DFT results

* orthorhombic lanthanum osmium rhodium silicide (La<sub>2</sub>OsRhSi<sub>4</sub>) (Amm2), -2% uniaxial strain along [100]: DFT (r2SCAN) first-shell Os bond distance (max.) 2.431 angstrom, strain averaged over the two transverse directions 0.619 %